DFT results

CoGaMgO₄ [P4₁22]; r2SCAN+U; average vibrational frequency of the magnesium atoms: 374 cm⁻¹; average vibrational frequency of the cobalt atoms: 350 cm⁻¹; average vibrational frequency of the gallium atoms: 250 cm⁻¹; average vibrational frequency of the oxygen atoms: 517 cm⁻¹
O₅PRu [C2/c]; r²SCAN; average vibrational frequency of the ruthenium atoms: 268 cm⁻¹; average vibrational frequency of the phosphorus atoms: 614 cm⁻¹; average vibrational frequency of the oxygen atoms: 503 cm⁻¹
olivine MnO₄P; r2SCAN+U; average vibrational frequency of the manganese atoms: 266 cm⁻¹; average vibrational frequency of the phosphorus atoms: 632 cm⁻¹; average vibrational frequency of the oxygen atoms: 519 cm⁻¹
Sn2WO5 [P21/c]; r2SCAN+rVV10; average vibrational frequency of the tin atoms: 123 cm⁻¹; average vibrational frequency of the tungsten atoms: 193 cm⁻¹; average vibrational frequency of the oxygen atoms: 434 cm⁻¹
O₇S₂Zn₂ [P1̄]; r²SCAN; average vibrational frequency of the zinc atoms: 168 cm⁻¹; average vibrational frequency of the sulfur atoms: 583 cm⁻¹; average vibrational frequency of the oxygen atoms: 490 cm⁻¹
O₂Zr [Pnma]; r²SCAN; average vibrational frequency of the zirconium atoms: 231 cm⁻¹; average vibrational frequency of the oxygen atoms: 456 cm⁻¹
Ba₂NSbZn [P2₁/m]; r2SCAN+rVV10; average vibrational frequency of the barium atoms: 87 cm⁻¹; average vibrational frequency of the zinc atoms: 158 cm⁻¹; average vibrational frequency of the antimony atoms: 101 cm⁻¹; average vibrational frequency of the nitrogen atoms: 329 cm⁻¹
ErRhSi [Pnma]; r²SCAN; average vibrational frequency of the erbium atoms: 108 cm⁻¹; average vibrational frequency of the rhodium atoms: 141 cm⁻¹; average vibrational frequency of the silicon atoms: 293 cm⁻¹
Ag₂HgSiTe₄ [I4̄2m]; r2SCAN+rVV10; average phonon frequency ⟨ω⟩: 120 cm⁻¹; Debye characteristic temperature from the first moment of the phonon spectrum: 230 K; largest phonon band gap: 163 cm⁻¹; E_ZPE: 22.3 meV/atom; gravimetric heat capacity at constant volume (298 K): 0.200 kJ/(kg K)
Si₄Ti₅ [P4₁2₁2]; r²SCAN; average vibrational frequency of the titanium atoms: 245 cm⁻¹; average vibrational frequency of the silicon atoms: 326 cm⁻¹
GaInSe₂Te₂Zn [P1]; r2SCAN+rVV10; average vibrational frequency of the zinc atoms: 140 cm⁻¹; average vibrational frequency of the indium atoms: 122 cm⁻¹; average vibrational frequency of the gallium atoms: 168 cm⁻¹; average vibrational frequency of the tellurium atoms: 110 cm⁻¹; average vibrational frequency of the selenium atoms: 146 cm⁻¹
Zn2Si2SbAs3 [C2]; r²SCAN; average vibrational frequency of the zinc atoms: 149 cm⁻¹; average vibrational frequency of the silicon atoms: 330 cm⁻¹; average vibrational frequency of the antimony atoms: 135 cm⁻¹; average vibrational frequency of the arsenic atoms: 178 cm⁻¹
SV [Cmcm]; r²SCAN; average vibrational frequency of the vanadium atoms: 202 cm⁻¹; average vibrational frequency of the sulfur atoms: 285 cm⁻¹
PtF4 [P2/c]; r2SCAN+rVV10; average vibrational frequency of the platinum atoms: 184 cm⁻¹; average vibrational frequency of the fluorine atoms: 356 cm⁻¹
Sc₂Se₃ [Immm]; r²SCAN; average vibrational frequency of the scandium atoms: 195 cm⁻¹; average vibrational frequency of the selenium atoms: 139 cm⁻¹
BaO₈PdS₂ [C2/m]; r²SCAN; average vibrational frequency of the barium atoms: 88 cm⁻¹; average vibrational frequency of the palladium atoms: 186 cm⁻¹; average vibrational frequency of the sulfur atoms: 670 cm⁻¹; average vibrational frequency of the oxygen atoms: 507 cm⁻¹